Cu2ZnGeTe2S2 (Fmm2, orthorhombic) was studied in SevenNet-0 (machine-learned potential), where its shear modulus (Hill average) equals 12.05 GPa, its Young's modulus (Hill average) equals 33.70 GPa, its highest zone-centre vibration of the computed cell equals 270.3 cm⁻¹, its energy of mixing from Cu2ZnGeTe4 and Cu2ZnGeS4 in the I-42m structure equals 45.47 meV/atom, its Poisson's ratio (Hill average) equals 0.398 and its longitudinal speed of sound in a polycrystal equals 3.696 km/s.
Within DFT-PBEsol, KLiTe (P4/nmm, tetragonal) is found to have a shear modulus (Hill average) of 12.57 GPa, a Young's modulus (Hill average) of 31.46 GPa, an elastic constant C11 of 42.33 GPa, an elastic constant C12 of 8.14 GPa, an elastic constant C13 of 14.36 GPa and an elastic constant C33 of 31.62 GPa.
Within SevenNet-0 (machine-learned potential), Pb2CdSnTe4 (P2/m, monoclinic) is found to have a shear modulus (Hill average) of 17.00 GPa, a Young's modulus (Hill average) of 44.36 GPa, a Poisson's ratio (Hill average) of 0.305, a longitudinal speed of sound in a polycrystal of 2.885 km/s, a transverse speed of sound in a polycrystal of 1.528 km/s and an elastic Debye temperature of 158.6 K.
MgS (F-43m) was studied in DFT (r2SCAN), where its shear modulus (Hill average) equals 21.22 GPa, its Young's modulus (Hill average) equals 56.93 GPa, its elastic constant C11 equals 75.15 GPa, its elastic constant C12 equals 52.27 GPa, its elastic constant C44 equals 32.05 GPa and its Poisson's ratio (Hill average) equals 0.342.
ZnTa2O6 (C2/m, monoclinic) was studied in MACE-MPA-0 (machine-learned potential), where its shear modulus (Hill average) equals 37.14 GPa, its Young's modulus (Hill average) equals 99.86 GPa, its Poisson's ratio (Hill average) equals 0.344, its longitudinal speed of sound in a polycrystal equals 4.532 km/s, its transverse speed of sound in a polycrystal equals 2.208 km/s and its elastic Debye temperature equals 316.8 K.
Within DFT-PBEsol, InFeF6 (P-1, triclinic) is found to have a shear modulus (Hill average) of 25.33 GPa, a Young's modulus (Hill average) of 50.50 GPa, a largest spin moment on one atom of 4.039 μB, a Poisson's ratio (Hill average) of -0.003, a longitudinal speed of sound in a polycrystal of 3.486 km/s and a transverse speed of sound in a polycrystal of 2.469 km/s.
Within PET-OMat-S (machine-learned potential), CoNiCu6 (P4/mmm, tetragonal) is found to have a shear modulus (Hill average) of 54.56 GPa, a Young's modulus (Hill average) of 146.3 GPa, an elastic constant C11 of 252.8 GPa, an elastic constant C12 of 73.04 GPa, an elastic constant C13 of 135.5 GPa and an elastic constant C33 of 188.0 GPa.
Within PET-OMat-S (machine-learned potential), Co2PtNiSi2 (P-4m2, tetragonal) is found to have a shear modulus (Hill average) of 71.15 GPa, a Young's modulus (Hill average) of 189.3 GPa, an elastic constant C11 of 276.4 GPa, an elastic constant C12 of 165.1 GPa, an elastic constant C13 of 116.1 GPa and an elastic constant C33 of 330.8 GPa.
Ir4Cu3Pd (C222, orthorhombic) was studied in PET-OMat-S (machine-learned potential), where its shear modulus (Hill average) equals 90.77 GPa, its Young's modulus (Hill average) equals 241.9 GPa, its highest zone-centre vibration of the computed cell equals 235.2 cm⁻¹, its energy of mixing from IrCu and IrPd in the I41/amd structure equals -9.408 meV/atom, its Poisson's ratio (Hill average) equals 0.332 and its longitudinal speed of sound in a polycrystal equals 4.731 km/s.
EuCu4P3 (P4/mmm, tetragonal) was studied in SevenNet-0 (machine-learned potential), where its shear modulus (Hill average) equals 29.35 GPa, its Young's modulus (Hill average) equals 78.86 GPa, its elastic constant C11 equals 140.3 GPa, its elastic constant C12 equals 49.65 GPa, its elastic constant C13 equals 69.26 GPa and its elastic constant C33 equals 100.8 GPa.
Within DFT-PBEsol, MgCd2SSe2 (P3m1, trigonal) is found to have a shear modulus (Hill average) of 36.80 GPa, a Young's modulus (Hill average) of 94.46 GPa, an elastic constant C11 of 121.4 GPa, an elastic constant C12 of 47.08 GPa and an elastic constant C13 of 49.76 GPa.
TaMnGa (I4mm, tetragonal) was studied in MACE-MPA-0 (machine-learned potential) (remark: doubtful: it relaxed to a cell whose proportions differ from the given one's by over 8%), where its shear modulus (Hill average) equals 44.91 GPa, its Young's modulus (Hill average) equals 120.6 GPa, its elastic constant C11 equals 177.7 GPa, its elastic constant C12 equals 117.4 GPa, its elastic constant C13 equals 112.9 GPa and its elastic constant C33 equals 130.7 GPa.
Within MACE-MPA-0 (machine-learned potential), Hg2Zn3Se3Te2 (Cm) is found to have a shear modulus (Hill average) of 17.50 GPa, a Young's modulus (Hill average) of 46.33 GPa, a Poisson's ratio (Hill average) of 0.324, a longitudinal speed of sound in a polycrystal of 3.264 km/s, a transverse speed of sound in a polycrystal of 1.665 km/s and an elastic Debye temperature of 181.5 K.
ordered Sr0.5Ca0.5O (R-3m, rhombohedral) was studied in rigid-ion Morse (force field), where its shear modulus (Hill average) equals 52.00 GPa, its Young's modulus (Hill average) equals 132.0 GPa, its elastic constant C11 equals 158.9 GPa, its elastic constant C12 equals 54.12 GPa, its elastic constant C13 equals 71.01 GPa and its elastic constant C33 equals 147.1 GPa.
Within DFT-PBEsol, ordered FeSi0.75Ge0.25 (Im-3m, cubic) is found to have a shear modulus (Hill average) of 102.0 GPa, a Young's modulus (Hill average) of 268.8 GPa, a highest zone-centre vibration of the computed cell of 379.3 cm⁻¹, an energy of mixing from FeSi and FeGe in the Pm-3m structure of 30.30 meV/atom, a Poisson's ratio (Hill average) of 0.318 and a longitudinal speed of sound in a polycrystal of 7.147 km/s.
Within MACE-MPA-0 (machine-learned potential), Ti4GaC2Se (P-6m2, hexagonal) is found to have a shear modulus (Hill average) of 103.3 GPa, a Young's modulus (Hill average) of 253.2 GPa, an elastic constant C11 of 301.1 GPa, an elastic constant C12 of 91.43 GPa, an elastic constant C13 of 87.34 GPa and an elastic constant C33 of 252.3 GPa.
CdIn2GeAs4 (I-42m, tetragonal) was studied in DFT-PBEsol, where its shear modulus (Hill average) equals 27.13 GPa, its Young's modulus (Hill average) equals 70.41 GPa, its elastic constant C11 equals 83.20 GPa, its elastic constant C12 equals 45.49 GPa, its elastic constant C13 equals 46.52 GPa and its elastic constant C33 equals 78.59 GPa.
ordered Ba0.5Sr0.5MoO4 (Pm, monoclinic) was studied in DFT-PBEsol, where its shear modulus (Hill average) equals 16.42 GPa, its Young's modulus (Hill average) equals 43.85 GPa, its highest zone-centre vibration of the computed cell equals 910.7 cm⁻¹, its energy of mixing from BaMoO4 and SrMoO4 in the P21/m structure equals 10.09 meV/atom, its Poisson's ratio (Hill average) equals 0.336 and its longitudinal speed of sound in a polycrystal equals 3.755 km/s.
Zn3Se2Te (I-4m2, tetragonal) was studied in Stillinger-Weber (force field), where its shear modulus (Hill average) equals 31.08 GPa, its Young's modulus (Hill average) equals 81.80 GPa, its elastic constant C11 equals 132.2 GPa, its elastic constant C12 equals 45.40 GPa, its elastic constant C13 equals 54.66 GPa and its elastic constant C33 equals 97.09 GPa.
In4PAs3 (I-42m) was studied in DFT (LDA), where its shear modulus (Hill average) equals 29.30 GPa, its Young's modulus (Hill average) equals 76.13 GPa, its elastic constant C11 equals 88.41 GPa, its elastic constant C12 equals 50.47 GPa, its elastic constant C13 equals 50.54 GPa and its elastic constant C33 equals 88.36 GPa.
Within DFT-PBEsol, BaCaPBr (R-3m, rhombohedral) is found to have a shear modulus (Hill average) of 12.27 GPa, a Young's modulus (Hill average) of 31.99 GPa, an elastic constant C11 of 53.60 GPa, an elastic constant C12 of 31.56 GPa and an elastic constant C13 of 23.11 GPa.